DFT results

At the derived from displacements and Berry phases for the dielectric response (r2SCAN) level, CuMoO4-III (P-1) shows a mean frequency of the polar vibrations of 214 cm⁻¹.